Computed values

ClHf2N2O2PY2 (P-3m1), temperature: 300 by Boltzmann equation in PET-MAD, on a structure that the potential relaxed and DFT didn't => average phonon broadening relative to mode frequency at room temperature from the BTE with a machine-learning force field 13.30 %